Computed values

* MgHg2BeZn2S6 (Cm): r²SCAN+rVV10 unit cell volume (Z = 2) 497.9 Å³, volume per atom 20.75 Å³
* ordered Mg0.5Hg0.5S (No. 156): HSE06 hybrid DFT unit cell volume 194.6 Å³, number of atoms in the cell 8
* Sr2LaCu (No. 99): mBEEF unit cell volume (4 atoms) 151.4 Å³, volume per atom 37.84 Å³
* CsAg2Sc3Te6 (No. 12): r²SCAN+rVV10 unit cell volume 745.0 Å³, number of formula units Z 2
* ScGa3Se4Te2 (No. 5): rev-vdW-DF2 unit cell volume (Z = 2) 510.1 Å³
* HfNi3Pt4 (No. 139): r2SCAN meta-GGA unit cell volume 226.2 Å³, number of formula units Z 2, volume per atom 14.14 Å³
* RbYS2 (No. 166): r2SCAN meta-GGA unit cell volume (hexagonal axes) 328.8 Å³, number of atoms in the cell 12
* YZrCu2Ge2 (No. 187): DFT-LDA unit cell volume 100.5 Å³, number of atoms in the cell 6